Task: estimate the PBE result for MgBe4BN2 (space group R-3m).
Answer: volume of the conventional unit cell (hexagonal axes, 24 atoms) 187.4 Å³

Task: estimate the HSE06 result for BiHfZr2N4 (space group P2/m).
Answer: volume of the conventional unit cell 105.3 Å³ and number of formula units Z 1

Q: What does HSE06+D3 give for WTeSe (space group P63mc)?
A: The volume of the conventional unit cell is 125.1 Å³ and the number of formula units Z is 2.

Task: estimate the r2SCAN+rVV10 result for Ba2Zn3I (space group R-3m).
Answer: volume of the conventional unit cell (hexagonal axes) 594.4 Å³ and number of atoms in the cell 18

Task: estimate the HSE06+D3 result for arsenic(III) telluride (As2Te3) (space group C2/m).
Answer: volume of the conventional unit cell 531.6 Å³ and number of atoms in the cell 20

Q: What does AM05 give for Ta6IrRh (space group Pm-3)?
A: The volume of the conventional unit cell is 133.0 Å³ and the number of formula units Z is 1.

Task: estimate the r2SCAN result for Y5Si3C (space group P63/mcm).
Answer: volume of the conventional unit cell (Z = 2) 400.0 Å³ and volume per atom 22.22 Å³

Task: estimate the HSE06 result for Al2SeO6 (space group P321).
Answer: volume of the conventional unit cell 238.4 Å³ and number of formula units Z 3

Q: What does r2SCAN give for MgBe3Si4N8 (space group P21)?
A: The volume of the conventional unit cell is 283.8 Å³, the number of atoms in the cell is 32 and the volume per atom is 8.870 Å³.

Q: What does r2SCAN give for Ba2Al3Si (space group Pmm2)?
A: The volume of the conventional unit cell is 178.7 Å³, the number of atoms in the cell is 6 and the volume per atom is 29.79 Å³.

Task: estimate the r2SCAN+U result for Rb2MnZr3O8 (space group R3m).
Answer: volume of the conventional unit cell (hexagonal axes) 743.0 Å³ and number of atoms in the cell 42

Task: estimate the r2SCAN result for Ta4C2N (space group R-3m).
Answer: volume of the conventional unit cell (hexagonal axes) 256.4 Å³ and number of formula units Z 3

Q: What does PET-OMat-S (machine-learned potential) give for Fe2C (space group I4/mcm)?
A: The volume of the conventional unit cell is 104.7 Å³ and the number of formula units Z is 4.

Q: What does r2SCAN+D4 give for antimony arsenide (SbAs) (space group R3m)?
A: The volume of the conventional unit cell (hexagonal axes, 6 atoms) is 155.6 Å³.

Q: What does r2SCAN+U give for chromium(IV) oxide (CrO2) (space group R-3m)?
A: The volume of the conventional unit cell (hexagonal axes, 9 atoms) is 98.55 Å³ and the volume per atom is 10.95 Å³.

Q: What does PBEsol give for LaCoSn5 (space group P4/mmm)?
A: The volume of the conventional unit cell (7 atoms) is 162.6 Å³ and the volume per atom is 23.22 Å³.

Task: estimate the LDA result for PbSrHfZrO6 (space group F-43m).
Answer: volume of the conventional unit cell (Z = 4) 547.2 Å³

Q: What does r2SCAN+rVV10 give for Cs3Ta2AsS11 (space group P21/c)?
A: The volume of the conventional unit cell (68 atoms) is 1916 Å³ and the volume per atom is 28.18 Å³.

Task: estimate the WC result for palmierite-type strontium orthovanadate.
Answer: volume of the conventional unit cell (hexagonal axes) 542.8 Å³ and number of atoms in the cell 39

Q: What does HSE06+D3 give for tetragonal SiS2 (space group I-42d)?
A: The volume of the conventional unit cell (Z = 4) is 249.7 Å³.

Task: estimate the SevenNet-0 (machine-learned potential) result for ScPb2BiO6 (space group Amm2).
Answer: volume of the conventional unit cell (Z = 2) 307.1 Å³ and volume per atom 15.36 Å³

Q: What does PBEsol give for cubic strontium tin oxide (space group Pm-3m)?
A: The volume of the conventional unit cell is 66.95 Å³ and the number of atoms in the cell is 5.

Q: What does HSE06 give for Li3Nb2Mo2Ru4GaGe3 (space group Cm)?
A: The volume of the conventional unit cell is 427.5 Å³ and the number of formula units Z is 2.

Q: What does r2SCAN give for Ir8Si3Ge (space group Pm)?
A: The volume of the conventional unit cell is 163.8 Å³, the number of formula units Z is 1 and the volume per atom is 13.65 Å³.